Task: estimate the r2SCAN+U+rVV10 result for CuAs2O6 (C2/m, No. 12).
Answer: density 5.83 g/cm³ and energy above competing phases -39 meV/atom

Task: estimate the DFT-PBEsol result for CuAgIn4Sn4 (Amm2, No. 38).
Answer: density 7.881 g/cm³, mean distance to the nearest neighbour 3.023 Å, lattice constant a 4.629 Å, lattice constant b 4.487 Å, lattice constant c 22.43 Å and mean distance from Ag to its 12 nearest neighbours 3.024 Å

Task: estimate the DFT-r2SCAN result for In7Bi (Fm-3m).
Answer: density 7.68 g/cm³, cohesive energy 2.35 eV/atom and states at Fermi level 0.43 per eV per atom

Q: What does DFT-r2SCAN give for Fe2BiO (I41/amd)?
A: The density is 7.88 g/cm³, the energy above competing phases is 403 meV/atom, the cohesive energy is 3.93 eV/atom and the states at Fermi level is 0.45 per eV per atom.

Task: estimate the DFT-r2SCAN result for Li2Cd5O5 (C2/m, No. 12).
Answer: density 6.79 g/cm³, energy above competing phases 48 meV/atom, cohesive energy 3.18 eV/atom and states at Fermi level 0.04 per eV per atom

Q: What does DFT-r2SCAN give for SnGeSi2 (I212121, No. 24)?
A: The density is 4.29 g/cm³, the energy above competing phases is 66 meV/atom and the cohesive energy is 4.05 eV/atom.

Task: estimate the r2SCAN+U result for Li2FeF4 (I41/amd, No. 141).
Answer: density 3.45 g/cm³ and energy above competing phases 58 meV/atom

Q: What does DFT-PBEsol give for TbCuC2 (Amm2)?
A: The density is 8.419 g/cm³, the mean distance to the nearest neighbour is 1.837 Å, the lattice constant a is 3.496 Å, the lattice constant b is 4.498 Å, the lattice constant c is 6.183 Å and the mean distance from the Cu site to its 4 nearest neighbours is 1.995 Å.

Task: estimate the r2SCAN+rVV10 result for melt-quenched amorphous Ta16.1Bi9.7Ti6.5O67.7 (remark: a learned potential made the glass).
Answer: density 7.53 g/cm³

Q: What does r2SCAN+rVV10 give for RbSnS3 (P-1, No. 2)?
A: The density is 3.56 g/cm³, the energy above competing phases is 9 meV/atom and the cohesive energy is 3.54 eV/atom.

Task: estimate the DFT-r2SCAN result for SnSbTe3 (R3m, No. 160).
Answer: density 6.20 g/cm³, energy above competing phases 12 meV/atom, cohesive energy 2.68 eV/atom and states at Fermi level 0.53 per eV per atom

Task: estimate the r2SCAN+U result for Cs2VF6 (Cmcm, No. 63).
Answer: density 4.35 g/cm³ and energy above competing phases -38 meV/atom

Task: estimate the DFT-r2SCAN result for GdZnAl (P63/mmc, No. 194).
Answer: density 6.57 g/cm³

Task: estimate the DFT-r2SCAN result for ErCdGa (P-62m, No. 189).
Answer: density 9.06 g/cm³, energy above competing phases -37 meV/atom and states at Fermi level 0.12 per eV per atom

Task: estimate the DFT-r2SCAN result for Pd7Ga3 (C2/m, No. 12).
Answer: density 10.81 g/cm³, energy above competing phases 1 meV/atom, cohesive energy 4.31 eV/atom and states at Fermi level 0.28 per eV per atom

Q: What does r2SCAN+rVV10 give for CsRh4Pd6Zn4As4 (I4/mmm, No. 139)?
A: The density is 8.94 g/cm³, the energy above competing phases is 38 meV/atom, the cohesive energy is 4.23 eV/atom and the states at Fermi level is 0.27 per eV per atom.

Q: What does r2SCAN+rVV10 give for melt-quenched amorphous Hf22.9Zr8.6Zn2.7O65.8 (remark: a learned potential made the glass)?
A: The density is 8.152 g/cm³, the Young's modulus is 135.796 GPa, the mean coordination of the cations is 6.238, the mean bond length is 2.105 Å and the formation energy is -3.580 eV/atom.

Task: estimate the r2SCAN+rVV10 result for melt-quenched amorphous germanium-arsenic-phosphorus-tellurium (36 at.% Ge, 27 at.% As, 7 at.% P and 30 at.% Te) (remark: a learned potential made the glass).
Answer: density 5.155 g/cm³, Young's modulus 33.879 GPa, mean coordination 3.093, mean bond length 2.561 Å and formation energy 0.089 eV/atom

Q: What does DFT-PBEsol give for Tl3TaTe4 (I-43m, No. 217)?
A: The density is 7.900 g/cm³, the mean distance to the nearest neighbour is 2.886 Å, the lattice constant a is 8.185 Å and the mean distance from the Te site to its first shell of neighbours is 2.607 Å.

Q: What does DFT-r2SCAN give for amorphous zirconium-cobalt-niobium-tantalum (56 at.% Zr, 29 at.% Co, 8 at.% Nb and 7 at.% Ta) (remark: a learned potential made the glass)?
A: The density is 7.894 g/cm³, the mean coordination is 12.477, the mean bond length is 2.988 Å and the formation energy is -0.009 eV/atom.

Task: estimate the DFT-PBEsol result for KAs3 (I4/mcm, No. 140).
Answer: density 3.517 g/cm³

Task: estimate the r2SCAN+rVV10 result for GaCrMoTe4 (P3, No. 143).
Answer: density 6.41 g/cm³, energy above competing phases 81 meV/atom, cohesive energy 3.56 eV/atom and states at Fermi level 0.18 per eV per atom

Q: What does DFT-r2SCAN give for CsPaO3 (Pm-3m, No. 221)?
A: The density is 7.87 g/cm³, the energy above competing phases is 5 meV/atom and the cohesive energy is 6.41 eV/atom.

Task: estimate the r2SCAN+D3(BJ) result for Zr3S2Se2Te2 (P3m1, No. 156).
Answer: density 5.262 g/cm³, mean distance to the nearest neighbour 2.679 Å, lattice constant a 3.806 Å, lattice constant c 18.90 Å and mean distance from the Zr site to its 6 nearest neighbours 2.719 Å

Task: estimate the DFT-r2SCAN result for NaTh2Si6N11 (P4bm, No. 100).
Answer: density 5.52 g/cm³, energy above competing phases 10 meV/atom and cohesive energy 6.07 eV/atom

Task: estimate the r2SCAN+rVV10 result for K2WSe4 (Pnma, No. 62).
Answer: density 4.45 g/cm³, energy above competing phases -48 meV/atom and cohesive energy 3.95 eV/atom

Q: What does r2SCAN+rVV10 give for melt-quenched amorphous germanium-antimony-tellurium (28 at.% Ge, 35 at.% Sb and 37 at.% Te) (remark: a learned potential made the glass)?
A: The density is 5.830 g/cm³, the Young's modulus is 30.630 GPa, the mean coordination is 3.020, the mean bond length is 2.781 Å and the formation energy is 0.077 eV/atom.

Q: What does r2SCAN+rVV10 give for melt-quenched amorphous Ta18.9Sr5.8Zr5.8Si1.6O67.9 (remark: a learned potential made the glass)?
A: The density is 6.55 g/cm³.

Q: What does DFT-r2SCAN give for Cd2MnTe3 (I-4m2, No. 119)?
A: The density is 5.41 g/cm³, the energy above competing phases is 1 meV/atom and the cohesive energy is 2.60 eV/atom.

Task: estimate the r2SCAN+rVV10 result for Sr4BiSbN (Cmcm).
Answer: density 5.25 g/cm³

In experiments on unstrained InP (cubic, F-43m), the density is 4.79 g/cm³.
Task: estimate the DFT-HSE06 result for InP ((110) biaxial strain, ε = -2%).
Answer: density 4.835 g/cm³, mean distance to the nearest neighbour 2.525 Å, shortest distance from P to its first shell of neighbours 2.525 Å, longest distance from P to its first shell of neighbours 2.544 Å and strain normal to the (110) plane 1.457 %

Q: What does DFT-r2SCAN give for Al2STe2 (Imm2, No. 44)?
A: The density is 3.826 g/cm³, the lattice constant a is 4.147 Å and the lattice constant c is 5.921 Å.